First-principles data

HfWC<sub>2</sub> (#194) | r2SCAN | misfit strain for the best symmetry-preserving match to AlN(0001) 0.4 % | minimum coincidence cell area A<sub>min</sub> on AlN(0001) for misfit up to 2% 8 Å² | lattice mismatch strain with AlN(0001) for the best simple match that retains symmetry 0.4 % | misfit strain for the best simple lattice match to AlN(0001) 0.4 %